Crystal	Symmetry	Functional	Result
Sr3Fe2O7	I4/mmm	r²SCAN+U	magnetic moment 0.67 μB per atom
Nb<sub>3</sub>Ir<sub>2</sub>Pt	P4/mmm	r2SCAN meta-GGA	states at the Fermi level 0.79 per eV per atom